HSE06 hybrid DFT run on BaZnCu in P-6m2, in the BaAuCu lattice finished: density of states within about 0.2 eV of the Fermi level = 0.560 states/eV per atom, mean Fermi velocity = 6.164 10⁵ m/s